Calculated properties

N12 run on AgGaTeSe (I212121) finished: energy of mixing from AgGaTe2 and AgGaSe2 in the P-4m2 structure = 7.818 meV/atom